Calculated properties

Compound & Space group & Method & Remark & Result \\
\hline
Na2PbNiO4 & P2/m, #10 & DFT (r2SCAN) & - & unit cell volume 94.88 Å³; number of atoms in the cell 8 \\
L11 PtPd & R-3m, #166 & DFT-PBE & - & unit cell volume (hexagonal axes) 92.72 Å³; number of atoms in the cell 6 \\
Hf2ZrTa3Mn6 & Cmmm & DFT-PBEsol & doubtful: it relaxed to a cell whose proportions differ from the given one's by over 8% & unit cell volume 348.7 Å³; number of atoms in the cell 24 \\
chalcopyrite AgGaSe2 & - & HSE06+D3 & - & unit cell volume (Z = 4) 383.4 Å³; volume per atom 23.96 Å³ \\
PaNbMoO6 & P-31c, #163 & r2SCAN+U & - & unit cell volume (18 atoms) 232.7 Å³ \\
Cs2NaGaCl6 & Fm-3m, #225 & DFT (r2SCAN) & - & unit cell volume (Z = 4) 1101 Å³ \\
Ti2Sn & P63/mmc, #194 & MACE-MPA-0 (machine-learned potential) & - & unit cell volume 109.2 Å³; number of formula units Z 2 \\
InGa3P3Sb & R3m, #160 & DFT (r2SCAN) & - & unit cell volume (hexagonal axes) 565.6 Å³; number of atoms in the cell 24 \\